According to DFT (r2SCAN), LaYCo2Sn2C (No. 8) has a density of states at the Fermi level of 0.55 per eV per atom.